First-principles data

orthorhombic SrAuGa (Imm2, #44) by r²SCAN -> reflectance (450 nm) 60 %, reflectance (550 nm) 57 %, reflectance (633 nm) 54 %, reflectance (650 nm) 55 %
Ba2Rh2Sn3 (C2/m) by r²SCAN -> reflectance (450 nm) 44 %, reflectance (550 nm) 45 %, reflectance (633 nm) 46 %, reflectance (650 nm) 46 %
hexagonal Ti6NiAl2 (P-62m, #189) by r²SCAN -> reflectance (450 nm) 52 %, reflectance (550 nm) 54 %, reflectance (633 nm) 53 %, reflectance (650 nm) 54 %
SrMgPd2Ga4 (R-3m) by r²SCAN -> reflectance (450 nm) 41 %, reflectance (550 nm) 49 %, reflectance (633 nm) 56 %, reflectance (650 nm) 56 %
YScRuPt (F-43m) by r²SCAN -> reflectance (450 nm) 39 %, reflectance (550 nm) 41 %, reflectance (633 nm) 56 %, reflectance (650 nm) 59 %
rhombohedral Cu18Ga (R-3, #148) by r²SCAN -> reflectance (450 nm) 57 %, reflectance (550 nm) 67 %, reflectance (633 nm) 74 %, reflectance (650 nm) 77 %
monoclinic Y3Pd3Ga (C2/m, #12) by r²SCAN -> reflectance (450 nm) 42 %, reflectance (550 nm) 52 %, reflectance (633 nm) 58 %, reflectance (650 nm) 58 %
monoclinic Y2Cu7In3 (P2/m, #10) by r²SCAN -> reflectance (450 nm) 48 %, reflectance (550 nm) 44 %, reflectance (633 nm) 57 %, reflectance (650 nm) 59 %
rhombohedral Mg6PtAg (R-3m, #166) by r²SCAN -> reflectance (450 nm) 73 %, reflectance (550 nm) 74 %, reflectance (633 nm) 65 %, reflectance (650 nm) 64 %
CaAgGa2 (Cmcm) by r²SCAN -> reflectance (450 nm) 57 %, reflectance (550 nm) 61 %, reflectance (633 nm) 61 %, reflectance (650 nm) 61 %
tetragonal Fe2RhPd (P4/mmm, #123) by r²SCAN -> reflectance (450 nm) 57 %, reflectance (550 nm) 56 %, reflectance (633 nm) 56 %, reflectance (650 nm) 57 %
cubic Zn7In (Fm-3m, #225) by r²SCAN -> reflectance (450 nm) 78 %, reflectance (550 nm) 83 %, reflectance (633 nm) 96 %, reflectance (650 nm) 96 %
orthorhombic Sr2BiO4 (Pbam, #55) by r²SCAN -> reflectance (450 nm) 18 %, reflectance (550 nm) 17 %, reflectance (633 nm) 14 %, reflectance (650 nm) 13 %
tetragonal SrCa2ZnN (P4/mmm, #123) by r²SCAN+rVV10 -> reflectance (450 nm) 36 %, reflectance (550 nm) 25 %, reflectance (633 nm) 23 %, reflectance (650 nm) 24 %
tetragonal Mg4In5Ga (P4/mmm, #123) by r²SCAN -> reflectance (450 nm) 85 %, reflectance (550 nm) 87 %, reflectance (633 nm) 87 %, reflectance (650 nm) 87 %
tetragonal Ba2Au4Ga3Sn (P-4m2, #115) by r²SCAN -> reflectance (450 nm) 61 %, reflectance (550 nm) 66 %, reflectance (633 nm) 67 %, reflectance (650 nm) 66 %
tetragonal LaYAu2 (P4/mmm, #123) by r²SCAN -> reflectance (450 nm) 55 %, reflectance (550 nm) 54 %, reflectance (633 nm) 53 %, reflectance (650 nm) 53 %
cubic YbPt4Hg (F-43m, #216) by r²SCAN -> reflectance (450 nm) 53 %, reflectance (550 nm) 56 %, reflectance (633 nm) 52 %, reflectance (650 nm) 52 %
orthorhombic Pd5CuAu6 (Immm, #71) by r²SCAN -> reflectance (450 nm) 52 %, reflectance (550 nm) 56 %, reflectance (633 nm) 61 %, reflectance (650 nm) 61 %
tetragonal Zr2Co2Ir2ZnIn (P-4m2, #115) by r²SCAN -> reflectance (450 nm) 46 %, reflectance (550 nm) 50 %, reflectance (633 nm) 47 %, reflectance (650 nm) 47 %
monoclinic Mg2NiGe2 (C2/m, #12) by r²SCAN -> reflectance (450 nm) 53 %, reflectance (550 nm) 49 %, reflectance (633 nm) 47 %, reflectance (650 nm) 48 %
rhombohedral Y3MgZn8 (R3m, #160) by r²SCAN -> reflectance (450 nm) 60 %, reflectance (550 nm) 67 %, reflectance (633 nm) 70 %, reflectance (650 nm) 69 %
monoclinic La4CuAl (P2_1/m, #11) by r²SCAN -> reflectance (450 nm) 60 %, reflectance (550 nm) 67 %, reflectance (633 nm) 66 %, reflectance (650 nm) 66 %
TbRuGa3 (Pm-3m) by r²SCAN -> reflectance (450 nm) 50 %, reflectance (550 nm) 54 %, reflectance (633 nm) 53 %, reflectance (650 nm) 55 %